Calculated properties

ThCl4 [I41/amd] by r²SCAN+rVV10 → density-of-states mass of conduction electrons 26 m_e, N_c at 300 K 3.3e+21 per cm³, splitting between the lowest and second-lowest conduction bands 0.00 eV, hole effective mass m_p* 1.1 m_e, valence band DOS mass 1.4 m_e, effective density of states for holes at T = 300 K 4.1e+19 per cm³
SrAcNiO4 [I4mm] by r²SCAN+U → formation enthalpy -2.64 eV/atom
MgMn5FeO12 [P1] by r²SCAN+U+rVV10 → formation enthalpy -1.89 eV/atom
Cs3IBr [P21/m] by r²SCAN+rVV10 → number of interstitial electrons per formula unit 0.23
Sr2CrPuO6 [P-1] by r²SCAN+U → atomic volume 13.3 Å3/atom
NaSbN2 [I-42d] by diffusion Monte Carlo on cohesion (with LDA's fixed nodes, against r²SCAN) → diffusion Monte Carlo correction to the cohesive energy 0.12 eV/atom
La2ZnGa3Al4 [P-4m2] by GGA-PBEsol → atomic volume 19.8 Å3/atom
Cs3KTc2O8 [C2/m] by r²SCAN → O 2p orbital occupancy per atom 4.9, normalized first moment of the occupied O 2p projected density of states about the VBM -4.82 eV